TaRbBr₆ in F4̄3m | r2SCAN with spin–orbit coupling | energy separation of the spin-split valence bands 0.00 meV | spin-orbit-induced spin splitting in the conduction band 0.00 meV